SevenNet-l3i5 (machine-learned potential) gives rhombohedral CuW (space group R-3m, No. 166) a unit-cell volume (hexagonal axes) of 87.06 Å³ and a number of formula units Z of 3.